Computed values

TaCoGe in P4/nmm; PBEsol+DMFT; linear specific heat coefficient γ: 3.312 mJ/(mol K²)
ZnInAsSe in R3m; r²SCAN+rVV10, harmonic, at constant volume; harmonic heat capacity at 298 K by r2SCAN: 94.8 J/(mol K)